Calculated properties

Within r²SCAN, amorphous Cu90Hf10 (remark: a learned potential made the glass; some cells are partly ordered; this method failed its lab check) is found to have a total thermal conductivity (100 K) of 3.47 W/(m K), a total thermal conductivity (150 K) of 4.96 W/(m K), a total thermal conductivity (200 K) of 6.37 W/(m K), a total thermal conductivity (250 K) of 7.74 W/(m K), a total thermal conductivity (400 K) of 11.7 W/(m K) and a total thermal conductivity (500 K) of 14.4 W/(m K).
amorphous Ti69N31 was studied in r²SCAN (remark: a learned potential made the glass; some cells are partly ordered; this method failed its lab check), where its total thermal conductivity (600 K) equals 7.60 W/(m K).
amorphous Ni63Si28Cu9 was studied in r²SCAN (remark: a learned potential made the glass; some cells are partly ordered; this method failed its lab check), where its total thermal conductivity (600 K) equals 13.4 W/(m K).
Within r²SCAN, amorphous W79N21 (remark: a learned potential made the glass; some cells are partly ordered; this method failed its lab check) is found to have a total thermal conductivity (100 K) of 1.88 W/(m K), a total thermal conductivity (150 K) of 2.66 W/(m K), a total thermal conductivity (200 K) of 3.40 W/(m K), a total thermal conductivity (250 K) of 4.13 W/(m K), a total thermal conductivity (400 K) of 6.30 W/(m K) and a total thermal conductivity (500 K) of 7.76 W/(m K).
amorphous W57B31Mo12 was studied in r²SCAN (remark: a learned potential made the glass; this method failed its lab check), where its total thermal conductivity (600 K) equals 10.1 W/(m K).
amorphous N50W36Si14 was studied in r²SCAN (remark: a learned potential made the glass; this method failed its lab check), where its total thermal conductivity (100 K) equals 0.569 W/(m K), its total thermal conductivity (150 K) equals 0.778 W/(m K), its total thermal conductivity (200 K) equals 0.973 W/(m K), its total thermal conductivity (250 K) equals 1.16 W/(m K), its total thermal conductivity (400 K) equals 1.75 W/(m K) and its total thermal conductivity (500 K) equals 2.17 W/(m K).
Within r²SCAN, amorphous Ni60B40 (remark: a learned potential made the glass; this method failed its lab check) is found to have a total thermal conductivity (600 K) of 9.56 W/(m K).